{"formula": "InAlN2", "sg": "P3m1", "case": "+1.5% uniaxial strain along [0001], other dimensions held", "xc": "HSE", "calculated E_g^dir [eV]": 1.619, "lab value": "Al0.5In0.5N (alloy, wurtzite, P63mc): optical gap 2.56 eV (film, sputtered on sapphire, degenerate n-type 10^20-10^21 cm-3, Burstein-Moss shifted)"}
{"formula": "rhombohedral Hf₂Os₃Al", "sg": "R3̄m", "xc": "r²SCAN", "shear modulus G [GPa]": 86, "elastic modulus (E) [GPa]": 230}
{"formula": "monoclinic Rb₃GaO₃", "sg": "C2/m", "xc": "r²SCAN", "principal EFG component V_zz at the Ga site [×10²¹ V/m²]": 8.88, "η_Q(Ga)": 0.28, "absolute value of the nuclear quadrupole coupling constant of gallium [MHz]": 36.7, "max. NQR freq. (Ga) [MHz]": 18.6}
{"formula": "YOF", "sg": "P21/c", "case": "interstitial F", "xc": "r2SCAN with HSE06 band edges", "remark": "further charges may be stable", "E_ZPL (electron capture, initial charge 0) [eV]": 5.31, "relaxation energy E_rel (electron capture, initial charge 0) [eV]": 1.26, "average phonon energy ⟨ħω⟩ for electron trapping at a defect of charge 0 [meV]": 50, "lower bound on the Huang–Rhys factor S for electron capture in charge state 0": 25.1, "classical barrier for nonradiative electron capture in the 0 charge state [eV]": 3.24, "vertical emission energy for radiative electron capture by the 0 state [eV]": 4.05}
{"formula": "CuCd2GaSe4", "sg": "I-42m", "xc": "r2SCAN+rVV10", "n(Cu 3d) per atom summed over filled states": 9.8, "band center ε_3d − E_VBM of occupied Cu states [eV]": -1.38, "n(Cd 4d) per atom summed over filled states": 10, "band center ε_4d − E_VBM of occupied Cd states [eV]": -8.61, "n(Ga 4s) per atom summed over filled states": 1.0, "band center ε_4s − E_VBM of occupied Ga states [eV]": -7.87}
{"formula": "rhombohedral YScPTe", "sg": "R3m", "xc": "r²SCAN", "remark": "metallic, and in good metals electrons carry most of the heat", "Pugh's ductility index (B/G)": 1.49, "v_l [km/s]": 5.45, "transverse sound velocity [km/s]": 3.25, "Debye sound velocity v_D [km/s]": 3.59, "characteristic Debye temperature Θ [K]": 371, "κ_ph,min [W/(m K)]": 0.80}
{"formula": "tetragonal BaLa₂O₂", "sg": "I4/mmm", "case": "(101) surface, t_film = 4.1 Å", "xc": "GGA-PBEsol", "WF [eV]": 2.25}
{"formula": "rhombohedral Co₂FeRhSe₆", "sg": "R3", "xc": "r²SCAN", "average Bader charge of Co [e]": 0.59, "average Bader charge of Fe [e]": 0.78, "average Bader charge of Rh [e]": 0.32, "average Bader charge of Se [e]": -0.38}
{"formula": "K2Mg2Si2O7", "sg": "P-31m", "xc": "HSE", "calculated direct gap E_g^dir [eV]": 7.08, "calculated band gap with SOC [eV]": 7.05}
{"formula": "orthorhombic ZrTiVMnGe₂", "sg": "Pmc2₁", "xc": "r²SCAN", "mass density [g/cm^3]": 6.68, "energy relative to the most stable decomposition products [meV atom⁻¹]": 40, "E_coh [eV per atom]": 4.97, "density of states at the Fermi level [per eV per atom]": 0.42}
{"formula": "rhombohedral Pt₃Ag", "sg": "R3̄m", "case": "(112̄0) surface, t_film = 6.9 Å", "xc": "PET-OMat-S (machine-learned potential)", "surface formation energy [J m⁻²]": 1.61}
{"formula": "Ta2Mo2O11", "sg": "R-3m", "case": "electrons", "xc": "HSE06 + SOC", "900 K Seebeck coefficient when doped to 1e+18 carriers per cubic centimeter [uV/K]": -639, "900 K Seebeck coefficient when doped to 1e+19 carriers per cubic centimeter [uV/K]": -442, "900 K Seebeck coefficient when doped to 1e+20 carriers per cubic centimeter [uV/K]": -254, "900 K Seebeck coefficient when doped to 1e+21 carriers per cubic centimeter [uV/K]": -119}
{"formula": "triclinic ordered Mg₀.₅Cd₀.₂₅Hg₀.₂₅Te₀.₂₅Se₀.₇₅", "sg": "P1", "xc": "r²SCAN", "harmonic mean of the directional hole effective masses [m₀]": 0.355, "Voigt–Reuss–Hill shear modulus [GPa]": 15.39, "E_Hill [GPa]": 41.60, "ΔH_mix relative to Mg₂CdHgTe₄ (I4̄) and Mg₂CdHgSe₄ (I4̄) [meV atom⁻¹]": 7.805, "Voigt-Reuss-Hill Poisson ratio ν_VRH": 0.352, "longitudinal wave speed c_L in a polycrystal [km/s]": 3.615}
{"formula": "orthorhombic BaIn₂Ga", "sg": "Amm2", "xc": "r²SCAN", "λ at the reflectance dip [nm]": 720, "dip reflectivity R_dip [%]": 59}
{"formula": "tetragonal ScTi₄Mg₅", "sg": "P4/mmm", "xc": "PET-OMat-S (machine-learned potential)", "elastic tensor component C44 [GPa]": 55.95, "Voigt-Reuss-Hill Poisson ratio ν_VRH": 0.284, "longitudinal wave speed c_L in a polycrystal [km/s]": 5.924, "speed of sound (shear waves, polycrystal) [km/s]": 3.254, "Debye temperature from elastic constants [K]": 397.9}
{"formula": "Sr2TaN3", "sg": "C2/c", "xc": "GW (G₀W₀@r2SCAN)", "calculated direct gap E_g^dir [eV]": 3.85, "Z(VBM)": 0.76, "quasiparticle renormalization factor Z at the CBM": 0.80, "calculated band gap with SOC [eV]": 3.79, "calculated spin-orbit-corrected direct band-gap energy [eV]": 3.83}